{"formula": "IrPtCuBe", "sg": "P4/nmm", "xc": "PBEsol", "total spin moment [μB per formula unit]": 0.00}
{"formula": "VMnTe₄", "sg": "P2/m", "xc": "r2SCAN+rVV10", "magnetic moment per formula unit [μB]": 4.59}
{"formula": "Rh₂YSi₂", "sg": "I4/mmm", "xc": "r²SCAN", "net magnetic moment [μB per formula unit]": 0.00}
{"formula": "VCrLi₂Se₄", "sg": "P2/m", "xc": "r²SCAN", "total magnetic moment [μB/formula unit]": 5.00}
{"formula": "VK₂RbO₄", "sg": "P2₁3", "xc": "r²SCAN", "net moment [μB/formula unit]": 0.00}
{"formula": "FeNi₃", "sg": "R-3m", "xc": "PBE", "total moment μ_tot [μB per formula unit]": 4.32}
{"formula": "ScSbO₄", "sg": "I4₁/a", "xc": "r2SCAN+rVV10", "magnetic moment per formula unit [μB]": 0.00}
{"formula": "Au₅Ag₅Pd₂", "sg": "C2/m", "xc": "r²SCAN", "net moment [μB/formula unit]": 0.00}
{"formula": "FeMnO₂", "sg": "I4₁/amd", "xc": "r2SCAN+rVV10", "remark": "another spin order may be lower", "net magnetic moment [μB per formula unit]": 8.90}
{"formula": "OsAg₂NaBr₈", "sg": "P2/m", "xc": "r2SCAN+rVV10", "net magnetic moment [μB/formula unit]": 0.00}
{"formula": "MgVSn4", "sg": "I4/mcm", "xc": "r²SCAN", "net moment [μB/formula unit]": 2.69}
{"formula": "GaAlBN3", "sg": "Cc", "xc": "r²SCAN", "net moment per formula unit [μB]": 0.00}
{"formula": "SrV2TlO6", "sg": "P4/mmm", "xc": "PBE+U", "remark": "another spin order may be lower", "net magnetic moment [μB/formula unit]": 1.17}
{"formula": "CeRh", "sg": "Cmcm", "xc": "r²SCAN", "total magnetic moment [μB/formula unit]": 0.31}
{"formula": "IrS₂", "sg": "Fd-3m", "xc": "r2SCAN+rVV10", "total moment μ_tot [μB per formula unit]": 0.00}
{"formula": "Ga₈Zn₁₅HgO₁₆N₈", "sg": "P1", "xc": "B3LYP", "magnetic moment per formula unit [μB]": 0.00}
{"formula": "Na3Co5O10", "sg": "Cm", "xc": "r2SCAN+U", "total magnetization per formula unit [Bohr magnetons]": 0.00}
{"formula": "InNiCu₂", "sg": "Cmcm", "xc": "r²SCAN", "net moment per formula unit [μB]": 0.00}
{"formula": "Ni₉Fe₂Mn", "sg": "P-3m1", "xc": "RPBE", "total magnetic moment [μB/formula unit]": 14.88}
{"formula": "Ga₃S₄", "sg": "Pnnm", "xc": "r²SCAN", "total magnetization per formula unit [Bohr magnetons]": 0.00}
{"formula": "KNa2BiF6", "sg": "Pmn21", "xc": "r²SCAN", "net magnetic moment [μB/formula unit]": 0.00}
{"formula": "Hf6AgHg", "sg": "Pm-3", "xc": "r2SCAN+rVV10", "total magnetic moment [μB per formula unit]": 0.00}
{"formula": "Bi8VSi7O28", "sg": "P1", "xc": "r²SCAN", "remark": "the magnetic order is undecided", "total magnetic moment per formula unit [μB]": 1.00}
{"formula": "FeTa₄S₈", "sg": "F-43m", "xc": "PBEsol", "remark": "another spin order may be lower", "total spin moment [μB/formula unit]": 4.12}
{"formula": "Pt₂ReSc₈", "sg": "C2/m", "xc": "r²SCAN", "total magnetic moment per formula unit [μB]": 0.00}
{"formula": "AlCu₃Ni₂", "sg": "Pm", "xc": "PBE", "remark": "another spin order may be lower", "total magnetic moment per formula unit [μB]": 0.56}
{"formula": "Pd₃CoTi₈", "sg": "P4/mmm", "xc": "v2-sregTM", "remark": "other calculations of this phase find no net moment", "net moment [μB/formula unit]": 0.62}
{"formula": "Ni₅Ir", "sg": "P-62m", "xc": "LDA", "total moment μ_tot [μB per formula unit]": 3.71}
{"formula": "SnZnSrSe₄", "sg": "Fdd2", "xc": "r2SCAN+rVV10", "magnetic moment [μB per formula unit]": 0.00}
{"formula": "BeCdS₂", "sg": "I-42d", "xc": "r2SCAN+rVV10", "net magnetic moment [μB per formula unit]": 0.00}
{"formula": "MoTaH₃", "sg": "P4/nmm", "xc": "r²SCAN", "total magnetic moment [μB/formula unit]": 0.00}
{"formula": "Mn₆Rb₅F₁₇", "sg": "Cmmm", "xc": "r2SCAN+U", "total magnetic moment [μB/formula unit]": 0.00}